Computed values

GGA-PBEsol gives Ir₃Ga₂Al (P4/mmm, tetragonal) a conventional cell volume (6 atoms) of 81.82 Å³.
GGA-PBEsol gives ordered Zn₀.₅Cd₀.₅O (P4/mmm, tetragonal) a conventional cell volume of 46.42 Å³ and a number of atoms in the cell of 4.